Calculated properties

PtSiS (R3) was studied in r²SCAN, where its cell volume (hexagonal axes, 36 atoms) equals 587.9 Å³ and its volume per atom equals 16.33 Å³.

Within LDA, Pb5SnSe6 (C2/m) is found to have a unit cell volume of 655.8 Å³ and a number of formula units Z of 2.

ScGaO3 (R3c) was studied in LDA, where its unit-cell volume (hexagonal axes, 30 atoms) equals 311.6 Å³.

Within MACE-MPA-0 (machine-learned potential), Mn3CuN (P-4m2) (remark: doubtful) is found to have a unit cell volume (Z = 1) of 55.45 Å³.

InGa2Al2Sb5 (Cm) was studied in r²SCAN, where its unit cell volume equals 605.5 Å³ and its number of atoms in the cell equals 20.

Zn3AlAs3 (P3m1) was studied in r²SCAN+rVV10, where its unit cell volume (Z = 1) equals 144.9 Å³.

Within r²SCAN, Mg2ZnCdO4 (I-4) is found to have a unit cell volume of 204.7 Å³ and a number of formula units Z of 2.

RhSbO4 (Pnc2) was studied in r²SCAN, where its unit-cell volume equals 132.0 Å³ and its number of formula units Z equals 2.

MgCr2O7 (C2) was studied in r²SCAN, where its volume of the conventional unit cell equals 276.2 Å³, its number of atoms in the cell equals 20 and its volume per atom equals 13.81 Å³.

NbWO4 (Cmmm) was studied in GGA-PBEsol, where its volume of the unit cell equals 136.0 Å³ and its number of formula units Z equals 2.

Within PET-OMat-S+D3(BJ) (machine-learned potential), Cd4Mg2STe5 (P3m1) is found to have a volume of the unit cell (12 atoms) of 387.1 Å³ and a volume per atom of 32.26 Å³.

Within GGA-PBE, B2 TiRh (Pm-3m) is found to have a unit cell volume of 30.07 Å³ and a number of formula units Z of 1.